{"compound": "Na3(CO3)2", "space_group": "Pnnm", "method": "DFT-r2SCAN", "magnetization [T]": 0.087, "spin polarization of the density of states at the Fermi level [%]": -100}
{"compound": "Li2CrO4 (dilithium chromate)", "space_group": "R-3", "method": "DFT-r2SCAN", "compression modulus [GPa]": 50}